First-principles data

At the r2SCAN level, a randomly mixed alloy of ZnS₀.₆₃₆Se₀.₃₆₄ in F4̄3m shows a mean separation between nearest-neighbor zinc and selenium atoms of 2.43 Å and a mean separation between nearest-neighbor zinc and sulfur atoms of 2.34 Å.